{"formula": "TiCuPS₅", "sg": "P-1", "xc": "HSE06+D3", "net moment [μB per formula unit]": 0.00}